We ran r2SCAN on Sr<sub>3</sub>In<sub>2</sub>Ge<sub>4</sub> (C2/m, No. 12) and found that its interband ε2 (0.5 eV) is 15, its interband ε2 (0.75 eV) is 9.8, its interband ε2 (1 eV) is 12, its interband ε2 (1.25 eV) is 16, its interband ε2 (1.5 eV) is 17 and its interband ε2 (2 eV) is 21. We ran r2SCAN+rVV10 on Sr<sub>3</sub>Au<sub>2</sub>Sb<sub>2</sub> (C2/m, No. 12) and found that its interband ε2 (0.5 eV) is 12, its interband ε2 (0.75 eV) is 7.6, its interband ε2 (1 eV) is 7.0, its interband ε2 (1.25 eV) is 10, its interband ε2 (1.5 eV) is 12 and its interband ε2 (2 eV) is 7.0. When BaIn<sub>2</sub>Sn<sub>8</sub> (C2/m, No. 12) is calculated with r2SCAN, the interband ε2 (0.5 eV) is 100, the interband ε2 (0.75 eV) is 74, the interband ε2 (1 eV) is 64, the interband ε2 (1.25 eV) is 55, the interband ε2 (1.5 eV) is 42 and the interband ε2 (2 eV) is 28. When ZrRh<sub>3</sub>Al<sub>2</sub> (P4/mmm, No. 123) is calculated with r2SCAN, the interband ε2 (0.5 eV) is 22, the interband ε2 (0.75 eV) is 25, the interband ε2 (1 eV) is 23, the interband ε2 (1.25 eV) is 20, the interband ε2 (1.5 eV) is 22 and the interband ε2 (2 eV) is 21. We ran r2SCAN on CaPtGe<sub>2</sub> (Immm, No. 71) and found that its interband ε2 (3 eV) is 10 and its interband ε2 (5 eV) is 8.2. When Pd<sub>4</sub>AgAu<sub>3</sub> (P2/m, No. 10) is calculated with r2SCAN, the interband ε2 (3 eV) is 10 and the interband ε2 (5 eV) is 4.9. When Ir2CrGa (P4/mmm) is calculated with r2SCAN, the interband ε2 (0.5 eV) is 42, the interband ε2 (0.75 eV) is 47, the interband ε2 (1 eV) is 38, the interband ε2 (1.25 eV) is 43, the interband ε2 (1.5 eV) is 40 and the interband ε2 (2 eV) is 23. We ran r2SCAN on Ca2Ni4ZnP3 (P-4m2) and found that its interband ε2 (0.5 eV) is 59, its interband ε2 (0.75 eV) is 31, its interband ε2 (1 eV) is 22, its interband ε2 (1.25 eV) is 18, its interband ε2 (1.5 eV) is 16 and its interband ε2 (2 eV) is 14. We ran r2SCAN on Sc3NbRu4 (I4/mmm) and found that its interband ε2 (0.5 eV) is 31, its interband ε2 (0.75 eV) is 21, its interband ε2 (1 eV) is 9.4, its interband ε2 (1.25 eV) is 9.0, its interband ε2 (1.5 eV) is 18 and its interband ε2 (2 eV) is 23. We ran r2SCAN on Zr<sub>2</sub>FeRh (P4/mmm, No. 123) and found that its interband ε2 (3 eV) is 13 and its interband ε2 (5 eV) is 12. We ran r2SCAN on Pd<sub>2</sub>AgB (R3m, No. 160) and found that its interband ε2 (3 eV) is 7.6 and its interband ε2 (5 eV) is 6.1. We ran r2SCAN on HfZnGe<sub>2</sub> (P4/nmm, No. 129) and found that its interband ε2 (3 eV) is 21 and its interband ε2 (5 eV) is 14. When MgZrInAl (Pmmm) is calculated with r2SCAN, the interband ε2 (3 eV) is 15 and the interband ε2 (5 eV) is 13. When Y<sub>2</sub>RuPt<sub>3</sub>Ga<sub>4</sub> (P-4m2, No. 115) is calculated with r2SCAN, the interband ε2 (0.5 eV) is 75, the interband ε2 (0.75 eV) is 33, the interband ε2 (1 eV) is 34, the interband ε2 (1.25 eV) is 24, the interband ε2 (1.5 eV) is 22 and the interband ε2 (2 eV) is 18. We ran r2SCAN on Li<sub>2</sub>Y<sub>2</sub>Ge<sub>3</sub> (Cmcm, No. 63) and found that its interband ε2 (3 eV) is 15 and its interband ε2 (5 eV) is 9.4. When CuAg4In (P4/mmm) is calculated with r2SCAN, the interband ε2 (0.5 eV) is 54, the interband ε2 (0.75 eV) is 18, the interband ε2 (1 eV) is 11, the interband ε2 (1.25 eV) is 7.9, the interband ε2 (1.5 eV) is 7.0 and the interband ε2 (2 eV) is 11.